DFT results

When O6 Ru1 Sr2 Zn1 (C2/m, no. 12) is calculated with DFT (r2SCAN), the ρ_calc is 5.94 g cm⁻³.
When Ca2Ir2Si (C2/c) is calculated with HSE06 + spin-orbit coupling, the undoped electrical conductivity normalised by relaxation time τ (third principal axis, 300 K) is 43 ×10¹⁸ per Ω m s, the undoped electrical conductivity normalised by relaxation time τ (third principal axis, 600 K) is 42 ×10¹⁸ per Ω m s and the undoped electrical conductivity normalised by relaxation time τ (third principal axis, 900 K) is 41 ×10¹⁸ per Ω m s.
We ran DFT (r2SCAN) on In3Ga4BN8 (P3m1) and found that its unit-cell parameter a is 3.259 Å, its lattice constant c is 21.42 Å, its ρ_calc is 6.287 g cm⁻³ and its mean distance to the closest neighbouring atom is 1.919 Å.
We ran HISS on Au4 Pd1 Y1 (R3m, no. 160) and found that its mean atomic volume is 19.0 Å³/atom.
We ran hybrid DFT (HSE06) on the La self-interstitial in orthorhombic lanthanum yttrium oxide and found that its charge-state transition level (+3/+2) referenced to the VBM is 4.16 eV, its charge-state transition level (+3/+2) under the CBM is 2.18 eV, its charge-state transition level (0/-1) referenced to the VBM is 4.61 eV, its charge-state transition level (0/-1) under the CBM is 1.72 eV, its charge-state transition level (-1/-3) referenced to the VBM is 5.21 eV and its charge-state transition level (-1/-3) under the CBM is 1.12 eV.
We ran SevenNet-l3i5 (machine-learned potential) on GdCuMnGe2 (I-4m2) (-1.2% biaxial strain in the (100) plane) and found that its lowest zone-centre optic mode frequency (negative when imaginary) is 83.44 cm-1.
When cubic ScAs (100)/orthorhombic IrSi (011) is calculated with r2SCAN+rVV10, the work of separation per unit area is 1.60 J/m2, the minimum interfacial distance is 2.38 Å and the CPD is -0.569 eV.
We ran r2SCAN+U on F3 K1 Mn1 O3 P1 (P2_1/c, no. 14) and found that its electron density-of-states effective mass is 11 m_0, its effective conduction band density of states (300 K) is 9.7e+20 per cm³, its separation between the lowest conduction band and the next one of the same spin is 0.00 eV, its energy offset to the CBM of the other spin channel is 2.02 eV, its hole effective mass is 2.9 m_0 and its DOS effective mass m*_DOS (holes) is 2.6 m_0.
We ran DFT (r2SCAN) on NaAgGeBr4 (Imma) and found that its Eg (r2SCAN, no SOC) is 2.57 eV.
When N2 Pu1 Sr1 (P6_3/mmc, no. 194) is calculated with DFT (r2SCAN), the spontaneous magnetization is 0.71 T.
We ran DFT (r2SCAN) on V3B4S (P-6m2) and found that its mean atomic volume is 9.0 Å³/atom.
We ran MACE-MPA-0 (machine-learned potential) on C6 Si3 Ta2 Zr1 (P3m1, no. 156) (remark: doubtful: the cell is unstable against strain in DFT) and found that its single-crystal elastic constant C44 is 16.41 GPa and its Poisson's ratio (Voigt–Reuss–Hill average) is 0.378.
We ran DFT (r2SCAN) on Au1 Br1 Ca2 O2 (R-3m, no. 166) (biaxially strained by -3% in the (0001) plane) and found that its lowest zone-centre optic mode frequency (negative when imaginary) is 73.12 cm-1, its average high-frequency dielectric constant is 4.166, its orientationally averaged refractive index in the long-wavelength limit is 2.041 and its optical birefringence (extraordinary minus ordinary) is -0.066.
We ran r2SCAN+U on Ca1 Cu1 F6 Pd1 (P4_2nm, no. 102) and found that its maximum integrated spin magnetization within an atomic sphere is 1.40 μ_B, its average spin splitting in the highest 1 eV of occupied states is 0.058 eV, its average spin splitting in the lowest 1 eV of unoccupied states is 0.048 eV and its energy change from the most favourable altermagnetic order to the most favourable competing order is 0.9 meV per magnetic atom.
When chalcopyrite copper iron sulfide is calculated with optB86b-vdW (remark: the same as without the splitting, since it is a metal in optB86b-vdW), the highest Γ-point phonon frequency including LO-TO splitting is 371 cm-1.
When Cu2 Te3 Zr1 (C2/m, no. 12) is calculated with r2SCAN+rVV10, the elastic tensor component C44 is 26.6 GPa, the elastic tensor component C55 is 20.3 GPa, the elastic tensor component C66 is 23.3 GPa, the elastic tensor component C15 is 11.8 GPa, the elastic tensor component C25 is 4.1 GPa and the elastic tensor component C35 is 1.9 GPa.
We ran DFT (r2SCAN) on Mg1 O2 Sr1 (Pnma, no. 62) and found that its magnitude of CQ(Mg) is 6.88 MHz and its highest nuclear quadrupole resonance frequency of magnesium is 2.02 MHz.
When C4H11GaN2S2 (P2_1/c, no. 14) is calculated with r2SCAN+rVV10, the pressure derivative of the band gap is 79.2 meV/GPa, the theoretical band gap volume deformation potential is -1.58 eV, the theoretical rate of change of the minimum vertical gap with the natural logarithm of volume is -1.39 eV and the incompressibility K is 20.0 GPa.
When Ca1 Cr1 H5 (Pnma, no. 62) is calculated with DFT (r2SCAN), the Néel temperature is 240 K, the magnetic transition temperature from mean-field theory (MFT) is 607 K, the Curie–Weiss temperature is 428 K, the energy span of the magnon dispersion is 159 meV and the maximum spin wave speed c_max is 17 km/s.
When a (013)-oriented surface of Ni1 Pt2 (Pnma, no. 62) is calculated with DFT (r2SCAN), the surface formation energy is 1.72 J/m2.
When Se3 Te3 Ti1 Zr2 (P3m1, no. 156) (at a pressure of 3 GPa) is calculated with PBEsol+DMFT, the theoretical E_gap is 0.00 eV.
We ran DFT (r2SCAN) on Al1 La2 O6 Y1 (R-3, no. 148) and found that its mean atomic volume is 13.0 Å³/atom.
We ran DFT (PBEsol) on C2 Ge1 Si1 Sn4 (Pm, no. 6) (at a pressure of 4 GPa) and found that its density of states N(E) averaged over approximately EF ± 0.2 eV is 0.245 states/eV per atom.
We ran DFT (r2SCAN) on HfNbN (P4/nmm) and found that its plasma frequency is 4.56 eV, its r.m.s. Fermi speed is 4.85 ×10⁵ m/s, its ρλ is 12.4 ×10⁻¹⁶ Ω m², its minimum unscreened plasma frequency is 4.30 eV, its maximum plasma energy ħω_p is 4.68 eV and its figure of merit ρλ along the optimal transport axis is 12.2 ×10⁻¹⁶ Ω m².